DFT results

PdMnO<sub>4</sub> [C2/m] by r2SCAN+U+rVV10 → vib. entropy (50 K) 4.8 J/(mol K), vib. entropy (100 K) 16.8 J/(mol K), vib. entropy (200 K) 49.8 J/(mol K), vib. entropy (298 K) 85.2 J/(mol K), vib. entropy (600 K) 171.0 J/(mol K), vib. entropy (1000 K) 242.4 J/(mol K)